DFT results

## Ca2LuSbO6 (space group R-3), (11-20) surface, 11.4 Å film
r²SCAN results
surface electron affinity: 3.08 eV

## CsLiCoI4 (space group P2_1/m)
r²SCAN+U+rVV10 results
electrons per atom (filled shells, Cs 5p): 6.0
band centre from the valence band top (filled shells, Cs 5p): -7.96 eV
electrons per atom (filled shells, Co 3d): 7.3
band centre from the valence band top (filled shells, Co 3d): -4.07 eV
electrons per atom (filled shells, I 5p): 5.6
band centre from the valence band top (filled shells, I 5p): -1.77 eV